Crystal & Space group & System & lab value & Functional & Remark & Result \\
\hline
Ca2TiPd3As4 & P-4m2 & - & - & r²SCAN & - & plasma frequency ωp 4.04 eV; Fermi-surface rms average of vF 5.95 ×10⁵ m/s; ρ·λ 21.9 ×10⁻¹⁶ Ω m²; ωp,min 0.55 eV; max. plasma freq. 4.93 eV; ρλ along the most favorable axis 14.9 ×10⁻¹⁶ Ω m² \\
PdRu4Sc5 & P4/mmm, tetragonal & - & - & r²SCAN & - & transition temperature Tc calculated with μ* set to 0.10 0.00 K; transition temperature Tc calculated with μ* set to 0.16 0.00 K \\
BAs & F-43m, cubic & N_i diffusion, zinc-blende, q = -1 & - & HSE06 & - & three-dimensional migration energy 1.60 eV \\
(010)-oriented IrSiTe surface & P21/c, monoclinic & 6.3 Å film & - & HSE06 & - & calculated lowest direct bandgap 0.629 eV \\
Sr11P10 & Immm, orthorhombic & - & - & r2SCAN+rVV10 & - & energy above the convex hull 29 meV/atom; energy of cohesion 3.96 eV per atom; ρ 3.82 g/cc \\
Pd3NiO6 & Cmmm, orthorhombic & - & - & r2SCAN+U & has imaginary modes; may be too low, without LO-TO splitting & largest phonon frequency in the Brillouin zone 759 1/cm \\
NiSi2(110)–1L PtSe2 interface & - & - & - & r2SCAN+rVV10 with HSE06 band edges & this method failed a lab check: a barrier's change between two contacts, against spectra & n-type Schottky barrier height 0.792 eV; p-type Schottky barrier height 0.949 eV \\
NiSbAsO6 & P-31c, trigonal & at 300 K & - & r2SCAN+U & - & a-axis κph within one 100 nm crystallite 8.8 W/(m·K); b-axis lattice thermal conductivity of a single 100 nm grain 8.8 W/(m·K); lattice thermal conductivity along the c axis within a single 100 nm grain 5.3 W/(m·K) \\
SrTcMnP2 & I-4m2 & - & - & r²SCAN & - & saturation magnetization 0.36 T; Fermi-level spin polarization -15 % \\
Ag5Au5In & P-1 & - & - & r²SCAN & - & density of electronic states at εF 0.27 per eV per atom \\
Pt8Sr2Ge & Amm2, orthorhombic & - & - & r²SCAN & - & hyperbolic bandwidth 0.00 eV; interband ε2 averaged over 800–2500 nm 45 \\
Co2Si on BeTe(001) & - & - & - & r2SCAN with HSE06 band edges & this method failed a lab check: a barrier's change between two contacts on one III–V crystal; this method failed a lab check: a barrier's change between two nitrides or other such compounds on Si or Ge & n-type Schottky barrier height 2.16 eV; p-type Schottky barrier height 0.248 eV \\
monoclinic Ga2S3 & - & - & band gap = 3.4 eV & GW (G0W0@r2SCAN) & - & calculated energy band gap 3.5 eV \\
Ni2Mg3Si4 & C2/m, monoclinic & - & - & r²SCAN & - & interband ε2 averaged over 800–2500 nm 30 \\
Ca2HfVO6 & C2/m & - & - & r2SCAN+U & - & energy above the convex hull 40 meV/atom; ρ 5.69 g/cc; ΔHf (incl. SOC) -3.304 eV per atom \\
TlBa2O7H7 & C2/c, monoclinic & hole transport & - & r2SCAN with spin–orbit coupling & The holes are so heavy that they may hop rather than move in bands, which the calculation assumes & S at carrier concentration 1e+18 cm⁻³ and T = 600 K 762 μV K⁻¹; S at carrier concentration 1e+19 cm⁻³ and T = 600 K 564 μV K⁻¹; S at carrier concentration 1e+20 cm⁻³ and T = 600 K 365 μV K⁻¹; S at carrier concentration 1e+21 cm⁻³ and T = 600 K 166 μV K⁻¹ \\
K2ZnSi2O6 & C2221 & - & - & r2SCAN, of the electrons alone, at long wavelengths & - & birefringence 0.017; optical refractive index 1.599 \\
NiMgNa2F6 & P21/c, monoclinic & - & - & HSE06 & - & maximum absolute local magnetic moment on Ni (atomic-sphere integration) 1.77 μ_B \\
Sn2PtCdO6 & Cmmm, orthorhombic & at 1.5 GPa & - & r²SCAN & without LO-TO splitting & highest optical phonon frequency at Γ 735 1/cm \\
(10-12)-oriented InMg2Sc3 surface & P-3m1, trigonal & outermost layer InMg2Sc3, subsurface InMg2Sc3 & - & r²SCAN & - & vacuum work function 3.8 eV \\
PtSr2P2 & C2/m, monoclinic & - & - & r²SCAN & - & ħω_p (intraband, unscreened) 2.72 eV; lowest principal unscreened plasma frequency 0.80 eV; lowest plasmon energy ħω_pl 14.36 eV; solar absorptivity of the opaque material 60 %; fraction of daylight transmitted by a 10-nm-thick film 48 %; hyperbolic bandwidth 0.47 eV \\
AlCdAgTe3 & Cm, monoclinic & - & - & MS0 & doubtful: it includes the strain energy of another functional's geometry & E_form -0.4 eV per atom \\
VFe2O5 & C2/c, monoclinic & - & - & r2SCANh & the magnetic order is undecided & net magnetization 0.0 Bohr magnetons per atom \\
CeHfNi2 & Amm2 & - & - & r²SCAN & - & bulk elastic modulus 119 GPa \\